Calculated properties

SrPtO<sub>3</sub> (Cmcm, #63), electrons as charge carriers by r²SCAN + spin-orbit coupling (remark: The undoped crystal's own electrons and holes change the coefficient by 10 μV/K or more up to 10¹⁸ per cm³ at 900 K, and the second set's often at heavier doping and lower temperature too. Those values hang on the gap, and on giving electrons and holes the same relaxation time. r2SCAN usually makes a gap too narrow. HSE06 gives these bands a gap of 2.86 eV) -> S at carrier concentration 1e+18 cm⁻³ and T = 300 K -699 μV/K, S at carrier concentration 1e+19 cm⁻³ and T = 300 K -500 μV/K, S at carrier concentration 1e+20 cm⁻³ and T = 300 K -305 μV/K, S at carrier concentration 1e+21 cm⁻³ and T = 300 K -130 μV/K
CdZnSe2 (Cm), electrons by HSE06 + spin-orbit coupling -> S at carrier concentration 1e+18 cm⁻³ and T = 300 K -230 μV/K, S at carrier concentration 1e+19 cm⁻³ and T = 300 K -80 μV/K, S at carrier concentration 1e+20 cm⁻³ and T = 300 K -21 μV/K